Computed values

Within r²SCAN, Ba3Pt4Zn4 in I-43m is found to have a conventional cell volume (Z = 2) of 503.6 Å³.
Mn3Pt in P63/mmc was studied in PBEsol, where its unit-cell volume equals 91.97 Å³ and its number of formula units Z equals 2.
Within PBEsol, YBiSe2 in P4/mmm is found to have a unit-cell volume (4 atoms) of 103.6 Å³.
ZrMnFe in Amm2 was studied in r²SCAN, where its conventional cell volume (Z = 8) equals 375.1 Å³.
Within BEEF-vdW, Y3Zn2Ga in P-3m1 is found to have a unit cell volume of 138.2 Å³, a number of formula units Z of 1 and a volume per atom of 23.04 Å³.
Within optB86b-vdW, niobium hemicarbide in P-3m1 is found to have a unit cell volume of 42.41 Å³ and a number of formula units Z of 1.
FeCo3Pd in P21/m was studied in EAM (force field), where its unit cell volume equals 120.9 Å³, its number of formula units Z equals 2 and its volume per atom equals 12.09 Å³.
Within LDA, As2S2Se in R3m is found to have a cell volume (hexagonal axes, Z = 3) of 299.6 Å³.